First-principles data

compound & space group & case & method & remark & result \\
\hline
In₂ZrBr₆ & P4/mnc, no. 128 & p-type conduction & HSE06+SOC & - & Seebeck coefficient at 900 K and a carrier concentration of 1e+18 cm⁻³ 721 μV K⁻¹; Seebeck coefficient at 900 K and a carrier concentration of 1e+19 cm⁻³ 523 μV K⁻¹; Seebeck coefficient at 900 K and a carrier concentration of 1e+20 cm⁻³ 326 μV K⁻¹; Seebeck coefficient at 900 K and a carrier concentration of 1e+21 cm⁻³ 140 μV K⁻¹ \\
hexagonal dysprosium hydroxide & - & electron transport & HSE06 hybrid DFT & - & Seebeck coefficient at 900 K and a carrier concentration of 1e+18 cm⁻³ -564 μV K⁻¹; Seebeck coefficient at 900 K and a carrier concentration of 1e+19 cm⁻³ -367 μV K⁻¹; Seebeck coefficient at 900 K and a carrier concentration of 1e+20 cm⁻³ -181 μV K⁻¹; Seebeck coefficient at 900 K and a carrier concentration of 1e+21 cm⁻³ -52 μV K⁻¹ \\
Ge₄Se₃S & P1̄, no. 2 & electron transport & HSE06+SOC & - & Seebeck coefficient at 900 K and a carrier concentration of 1e+18 cm⁻³ -688 μV K⁻¹; Seebeck coefficient at 900 K and a carrier concentration of 1e+19 cm⁻³ -491 μV K⁻¹; Seebeck coefficient at 900 K and a carrier concentration of 1e+20 cm⁻³ -294 μV K⁻¹; Seebeck coefficient at 900 K and a carrier concentration of 1e+21 cm⁻³ -112 μV K⁻¹ \\
Ba3CaSn2O6 & P-3m1 & holes & HSE06+SOC & - & Seebeck coefficient at 900 K and a carrier concentration of 1e+18 cm⁻³ 616 μV K⁻¹; Seebeck coefficient at 900 K and a carrier concentration of 1e+19 cm⁻³ 419 μV K⁻¹; Seebeck coefficient at 900 K and a carrier concentration of 1e+20 cm⁻³ 228 μV K⁻¹; Seebeck coefficient at 900 K and a carrier concentration of 1e+21 cm⁻³ 80 μV K⁻¹ \\
RbCu₂TaTe₄ & Ama2, no. 40 & p-type conduction & r²SCAN+SOC & The undoped crystal's own electrons and holes change the coefficient by 10 μV/K or more up to 10¹⁸ per cm³ at 900 K, and the second set's often at heavier doping and lower temperature too. Those values hang on the gap, and on giving electrons and holes the same relaxation time. r2SCAN usually makes a gap too narrow. HSE06 gives these bands a gap of 1.70 eV & Seebeck coefficient at 900 K and a carrier concentration of 1e+18 cm⁻³ 675 μV K⁻¹; Seebeck coefficient at 900 K and a carrier concentration of 1e+19 cm⁻³ 489 μV K⁻¹; Seebeck coefficient at 900 K and a carrier concentration of 1e+20 cm⁻³ 294 μV K⁻¹; Seebeck coefficient at 900 K and a carrier concentration of 1e+21 cm⁻³ 116 μV K⁻¹ \\
indium disilicate & Fd3̄m, no. 227 & electron transport & r²SCAN+SOC & - & Seebeck coefficient at 900 K and a carrier concentration of 1e+18 cm⁻³ -487 μV K⁻¹; Seebeck coefficient at 900 K and a carrier concentration of 1e+19 cm⁻³ -292 μV K⁻¹; Seebeck coefficient at 900 K and a carrier concentration of 1e+20 cm⁻³ -120 μV K⁻¹ \\
WMoS₄ & P3̄m1, no. 164 & p-type conduction & HSE06+SOC & - & Seebeck coefficient at 900 K and a carrier concentration of 1e+18 cm⁻³ 580 μV K⁻¹; Seebeck coefficient at 900 K and a carrier concentration of 1e+19 cm⁻³ 385 μV K⁻¹; Seebeck coefficient at 900 K and a carrier concentration of 1e+20 cm⁻³ 200 μV K⁻¹; Seebeck coefficient at 900 K and a carrier concentration of 1e+21 cm⁻³ 82 μV K⁻¹ \\
CdAl₄Sb₄S & R3m, no. 160 & p-type conduction & r²SCAN+SOC & The undoped crystal's own electrons and holes change the coefficient by 10 μV/K or more up to 10¹⁸ per cm³ at 900 K, and the second set's often at heavier doping and lower temperature too. Those values hang on the gap, and on giving electrons and holes the same relaxation time. r2SCAN usually makes a gap too narrow. HSE06 gives these bands a gap of 1.14 eV & Seebeck coefficient at 900 K and a carrier concentration of 1e+18 cm⁻³ 483 μV K⁻¹; Seebeck coefficient at 900 K and a carrier concentration of 1e+19 cm⁻³ 327 μV K⁻¹; Seebeck coefficient at 900 K and a carrier concentration of 1e+20 cm⁻³ 166 μV K⁻¹; Seebeck coefficient at 900 K and a carrier concentration of 1e+21 cm⁻³ 77 μV K⁻¹ \\